Calculated properties

When Pb$_{2}$O$_{3}$ (001) [P2$_{1}$/c] (thickness t = 3.6 Å) is calculated with r²SCAN+rVV10, the E$_{vac}$ − E$_{CBM}$ is 4.45 eV.
When CaZrIrO$_{6}$ [P-31c] is calculated with r2SCAN meta-GGA, the mean Bader atomic volume of calcium is 12.3 Å3, the mean Bader atomic volume of zirconium is 10.2 Å3, the mean Bader atomic volume of iridium is 10.6 Å3 and the mean Bader atomic volume of oxygen is 14.6 Å3.